DFT results

HSE run on rhombohedral antimony tritelluride, point defect N_Te, site 6c at 0 0 0.21 finished: acceptor ionization energy (1-/0) = 0.00 eV, (1-/0) thermodynamic transition level below the conduction band edge = 0.45 eV
HSE run on CsRbThSrS4 (space group P2/m) (remark: without LO-TO splitting) finished: top zone-centre optical mode = 290 cm^-1
r2SCAN+rVV10 run on Rb2SiTeSe2 (space group C2/m) finished: Rb 4p electron count per atom (filled states) = 6.0, mean energy of the filled rubidium 4p states measured from the valence band edge = -10.77 eV, Si 3p electron count per atom (filled states) = 2.3, Te 5s electron count per atom (filled states) = 1.8, mean energy of the filled tellurium 5s states measured from the valence band edge = -9.84 eV, Te 5p electron count per atom (filled states) = 4.8
r²SCAN run on LaY2Ag (space group P4/mmm) finished: optical absorption per unit volume of a small spherical particle in water between 400 and 700 nm = 21 μm²/μm³, optical absorption per unit volume of a small spherical particle in water between 700 and 1350 nm = 5.1 μm²/μm³
r²SCAN run on YMnSi2 (space group P21/m) finished: Y-site Vzz = 2.46 ×10²¹ V/m², EFG asymmetry (Y) = 0.69, Mn-site Vzz = -4.03 ×10²¹ V/m², EFG asymmetry (Mn) = 0.78, magnitude of CQ(Mn) = 32.2 MHz, position of the highest-frequency peak in the manganese NQR spectrum = 8.83 MHz
r²SCAN run on Fe2Pd12ZnHg (space group I4/mmm), spins ferromagnetic finished: calculated bandgap energy = 0.00 eV
HSE run on Ba2ZnTcO6 (space group Fm-3m) finished: calculated direct band gap = 1.41 eV
r²SCAN run on MnAu6Al2 (space group C2/m) finished: net magnetization = 0.00 μB/atom